Computed values

crystal; space group; theory; sizes of spin moments without 4f moments (with spin-orbit coupling, Co) [μB]; net spin moment without 4f moments (with spin-orbit coupling) [μB per formula unit]
Tb2Co2I; P63/mmc, hexagonal; DFT (r2SCAN); 1.67; 2.82
Dy6CoTe2; P-62m, hexagonal; r2SCAN+rVV10; 0.66; 1.79